- P4ScY3 [Pm-3m, cubic]: vdW-DF3-opt1 unit-cell volume 170.4 Å³, number of atoms in the cell 8, volume per atom 21.30 Å³
- C4Ca3MgN8 [R-3m, rhombohedral]: PET-MAD-S 1.6 (machine-learned potential) unit-cell volume (hexagonal axes, Z = 3) 654.9 Å³
- AuCuPd2Sn4 [P-3m1, trigonal]: GGA-PBEsol unit-cell volume 159.5 Å³, number of atoms in the cell 8
- CaF2 [P42/mnm, tetragonal]: MACE-MPA-0 (machine-learned potential) unit-cell volume (6 atoms) 99.37 Å³
- Ag3Se4Zr [Fmm2, orthorhombic]: r²SCAN unit-cell volume (32 atoms) 877.7 Å³
- GaIn4N6Y [C2/m, monoclinic]: r²SCAN unit-cell volume (Z = 2) 300.0 Å³
- AlRh2Zn [P4/mmm, tetragonal]: r²SCAN unit-cell volume (Z = 1) 52.83 Å³
- lithiophilite (LiMnO4P): SevenNet-0 (machine-learned potential) (remark: not the ground state) unit-cell volume (28 atoms) 313.3 Å³
- Hg8S3SeTe4 [P3m1]: r²SCAN unit-cell volume 498.4 Å³, number of atoms in the cell 16, volume per atom 31.15 Å³
- B2 AgMg: PET-MAD-S 1.6 (machine-learned potential) unit-cell volume 35.94 Å³, number of atoms in the cell 2
- N2OTaTi [Fmmm, orthorhombic]: optB88-vdW unit-cell volume 464.9 Å³, number of formula units Z 8, volume per atom 11.62 Å³
- N7NbTi4Zr2 [R-3m, rhombohedral]: GGA-PBE unit-cell volume (hexagonal axes, 42 atoms) 440.8 Å³, volume per atom 10.49 Å³
- F2Na2S2Sn [C2/m, monoclinic]: r²SCAN unit-cell volume 257.2 Å³, number of atoms in the cell 14
- FeLiRhSn [F-43m, cubic]: r²SCAN unit-cell volume (16 atoms) 237.6 Å³, volume per atom 14.85 Å³
- FeRh3 [P63/mmc, hexagonal]: r²SCAN unit-cell volume (8 atoms) 107.7 Å³
- STe4Zn5 [R3m, rhombohedral]: Stillinger-Weber (force field) unit-cell volume (hexagonal axes) 795.9 Å³, number of formula units Z 3
- DyRuB2 [Pnma]: r²SCAN unit-cell volume (Z = 4) 197.6 Å³
- Al2BInN4 [Pm, monoclinic]: PET-OMAD-S (machine-learned potential) unit-cell volume (Z = 1) 83.29 Å³
- TiLi [P4/nmm]: PET-OMat-S (machine-learned potential) unit-cell volume (Z = 2) 73.72 Å³
- InNb3Ti4 [P4/mmm, tetragonal]: r²SCAN unit-cell volume (Z = 1) 142.8 Å³
- InN6Sc4Y [Cm, monoclinic]: PET-OMat-S (machine-learned potential) unit-cell volume 295.8 Å³, number of formula units Z 2, volume per atom 12.33 Å³
- GeTiO4 [P2/c]: PET-OMAD-S (machine-learned potential) unit-cell volume (Z = 2) 116.2 Å³
- Cu7S3Cl4 [P3m1]: r²SCAN unit-cell volume 262.6 Å³, number of formula units Z 1
- CaMoS4 [I41/a]: DFT-LDA unit-cell volume (24 atoms) 532.7 Å³